NbSb [P2₁3] by optB88-vdW → volume of the conventional unit cell (Z = 4) 166.3 Å³
Ga₄SbAs₃ [P4̄3m] by PET-OMat-S (machine-learned potential) → unit-cell volume 202.8 Å³, number of formula units Z 1
Gd₃O₄ [P3̄1m] by r2SCAN meta-GGA → unit cell volume 217.8 Å³, number of formula units Z 2
La₂CoNi₅Cu₄ [Cmmm] by r2SCAN meta-GGA → unit-cell volume 350.3 Å³, number of formula units Z 2
ordered ZnAl₁.₅Ga₀.₅O₄ [R3̄m] by r2SCAN+D4 → unit cell volume (hexagonal axes, 42 atoms) 401.8 Å³
ZrTiLi₂ [Imma] by PW91 → cell volume V 320.6 Å³, number of formula units Z 4
WMo₃Se₈ [P6̄m2] by GFN1-xTB (tight binding) (remark: doubtful: it relaxed to a cell whose proportions differ from the given one's by over 8%) → cell volume 236.9 Å³, number of formula units Z 1
InVO₄ [I4₁/amd] by r2SCAN+rVV10 → unit cell volume 291.0 Å³, number of atoms in the cell 24
Li₂AuSb [F4̄3m] by PBE+D3(BJ) → volume of the conventional unit cell 270.8 Å³, number of atoms in the cell 16
Pb(NH₃)₂Br₂ [C2/m] by r2SCAN+rVV10 → volume of the conventional unit cell 364.5 Å³, number of formula units Z 2
NiBiSe [P213] by r2SCAN meta-GGA → unit cell volume (12 atoms) 240.6 Å³
L11 AuCu by r2SCAN+SOC → unit-cell volume (hexagonal axes, 6 atoms) 88.40 Å³